r²SCAN+U run on Li3Cu3MnO8 (R-3m, no. 166) finished: Cu 3d electron count per atom (filled states) = 8.9, VBM-referenced center of mass of the occupied Cu 3d partial DOS = -4.52 eV, Mn 3d electron count per atom (filled states) = 4.8, VBM-referenced center of mass of the occupied Mn 3d partial DOS = -3.65 eV, O 2p electron count per atom (filled states) = 5.0, VBM-referenced center of mass of the occupied O 2p partial DOS = -2.52 eV
DFT-r2SCAN run on DyCo6Ge6 (P6/mmm, no. 191) finished: Dy 5d electron count per atom (filled states) = 2.6, mean energy of the filled dysprosium 5d states measured from the Fermi level = -3.95 eV, Co 3d electron count per atom (filled states) = 8.0, mean energy of the filled cobalt 3d states measured from the Fermi level = -1.94 eV, Ge 4s electron count per atom (filled states) = 1.4, mean energy of the filled germanium 4s states measured from the Fermi level = -9.32 eV